At the MACE-MPA-0 (machine-learned potential) level, LaRu (P63/mmc) shows an elastic stiffness c44 of 17.57 GPa, a Poisson's ratio (Voigt–Reuss–Hill average) of 0.401, a v_L (polycrystal) of 3.621 km s⁻¹, a polycrystalline transverse sound velocity of 1.472 km s⁻¹ and a Debye temperature from elastic constants of 168.1 K.

According to EAM (force field), Pt2AuAl (P4/mmm) has an elastic stiffness c44 of 56.82 GPa, a Poisson's ratio (Voigt–Reuss–Hill average) of 0.398, a v_L (polycrystal) of 4.035 km s⁻¹, a polycrystalline transverse sound velocity of 1.660 km s⁻¹ and a Debye temperature from elastic constants of 224.1 K.

According to PET-OMat-S (machine-learned potential), V6CN5 (P-3m1, no. 164) has an elastic stiffness c44 of 167.7 GPa, a Poisson's ratio (Voigt–Reuss–Hill average) of 0.286, a v_L (polycrystal) of 8.876 km s⁻¹, a polycrystalline transverse sound velocity of 4.862 km s⁻¹ and a Debye temperature from elastic constants of 780.9 K.

At the PET-OMat-S (machine-learned potential) level, In2AuCu2 (P3m1, no. 156) shows an elastic stiffness c44 of 22.90 GPa, a Poisson's ratio (Voigt–Reuss–Hill average) of 0.365, a v_L (polycrystal) of 3.388 km s⁻¹, a polycrystalline transverse sound velocity of 1.561 km s⁻¹ and a Debye temperature from elastic constants of 197.8 K.

According to PET-OMAD-S (machine-learned potential), Al2In2AsSb3 (P-4m2, no. 115) has an elastic stiffness c44 of 31.01 GPa, a Poisson's ratio (Voigt–Reuss–Hill average) of 0.294, a Vickers hardness predicted by an empirical model of 3.502 GPa, a v_L (polycrystal) of 3.986 km s⁻¹, a polycrystalline transverse sound velocity of 2.151 km s⁻¹ and a Debye temperature from elastic constants of 230.1 K.

According to PET-MAD-S 1.6 (machine-learned potential), Ga2V4CN (P-3m1, no. 164) has an elastic stiffness c44 of 152.9 GPa, a Poisson's ratio (Voigt–Reuss–Hill average) of 0.229, a v_L (polycrystal) of 6.788 km s⁻¹, a polycrystalline transverse sound velocity of 4.026 km s⁻¹ and a Debye temperature from elastic constants of 586.4 K.

According to PET-OMat-S (machine-learned potential), CaGaSbS (R3m) has an elastic stiffness c44 of 5.49 GPa, a Poisson's ratio (Voigt–Reuss–Hill average) of 0.375, a v_L (polycrystal) of 3.877 km s⁻¹, a polycrystalline transverse sound velocity of 1.733 km s⁻¹ and a Debye temperature from elastic constants of 184.8 K.